r2SCAN with spin–orbit coupling predicts that CaSr4Te5 (space group No. 139) has a ratio of electrical conductivity to relaxation time at 900 K without doping of 0.00011 ×10¹⁸ per Ω m s.
DFT-r2SCAN gives Fe0.51Ge0.49 glass (remark: a learned potential made the glass; some cells are partly ordered) a vibrational specific heat (harmonic, T = 100 K) of 0.244 J/(g K), a vibrational specific heat (harmonic, T = 150 K) of 0.308 J/(g K), a vibrational specific heat (harmonic, T = 200 K) of 0.339 J/(g K), a vibrational specific heat (harmonic, T = 250 K) of 0.356 J/(g K), a vibrational specific heat (harmonic, T = 300 K) of 0.365 J/(g K) and a vibrational specific heat (harmonic, T = 400 K) of 0.376 J/(g K).
r2SCAN+rVV10 predicts that RbLiNbCl6 (space group P-31c) has a 4p orbital population per Rb atom (occupied states) of 6.0, a DOS-weighted average of E − E_VBM over occupied Rb 4p states of -10.82 eV, a 4d orbital population per Nb atom (occupied states) of 3.5, a 3p orbital population per Cl atom (occupied states) of 5.5 and a DOS-weighted average of E − E_VBM over occupied Cl 3p states of -3.81 eV.
r2SCAN+rVV10 predicts that LuYAsTe (space group R3m) has a computed band gap of 0.00 eV.
DFT-r2SCAN gives TaNb2Rh (space group Ama2) a shear elastic modulus of 102 GPa, a Young's modulus E of 266 GPa, a Poisson's ratio of 0.30, a D_calc of 11.4 g/cc, an inverse volume compressibility of 222 GPa and an A^U of 0.62.
DFT-PBEsol gives Pd9Mn7 (space group No. 139) a current-weighted electron mean free path at room temperature of 33 nm and a conductivity spin polarization (σ_maj − σ_min)/(σ_maj + σ_min) of -46 %.
r2SCAN+U gives a neutral O monovacancy in Fe4O5 (space group No. 63) (8f (0, 0.08, 0.15), under oxygen-rich growth conditions) a net moment change of 0.0 μB.
DFT-r2SCAN gives SnInLa6 (space group No. 123) a d ln μ/d ln V of the magnetic moment μ of 10.9 and an inverse volume compressibility of 39.8 GPa.
r2SCAN with HSE06 band edges gives F on O's site in 2H-BaNiO3 (space group P63/mmc) (remark: further charges may be stable) a (+/0) CTL above the VBM of 1.78 eV and a (+/0) CTL below the CBM of 1.47 eV.
DFT-r2SCAN predicts that Au3Mn2Si (space group No. 11) has a maximum magnetic moment on an individual atom of 4.31 μB, a saturation magnetisation μ_0M_s of 0.00 T, an unsigned degree of spin polarisation at EF of 0.00 % and an energy advantage of parallel spin alignment over the best alternative arrangement of -94 meV per magnetic atom.
r2SCAN+rVV10 predicts that UTl2S2Br4 (space group No. 12) has a VB1–VB2 splitting of 0.02 eV.
r2SCAN+rVV10 predicts that PbLi2I4 (space group No. 12) has an average Bader volume of Li of 4.3 Å^3, an average Bader volume of Pb of 26.8 Å^3 and an average Bader volume of I of 51.6 Å^3.